Al2B4P3N3 (#5) by r2SCAN => unit cell volume (Z = 2) 251.0 Å³, volume per atom 10.46 Å³
Cu4As6N12O (#217) by r2SCAN => unit-cell volume (Z = 2) 590.3 Å³
Zn16Be16Te31Se (#44) by HSEsol => cell volume V 3155 Å³, number of formula units Z 2
In2WO6 (#12) by PET-OMat-S (machine-learned potential) => cell volume 470.3 Å³, number of atoms in the cell 36
Sb2SeTe2 (#160) by PBE+D3(BJ) => cell volume V (hexagonal axes) 443.1 Å³, number of formula units Z 3
wurtzite GaAs (P63mc) by r2SCAN => cell volume 91.57 Å³, number of atoms in the cell 4, volume per atom 22.89 Å³
IrGe2 (Pnnm) by LDA => conventional cell volume (Z = 2) 99.47 Å³
C3H5NS2 (P-1) by rVV10 => unit-cell volume 241.8 Å³, number of atoms in the cell 22, volume per atom 10.99 Å³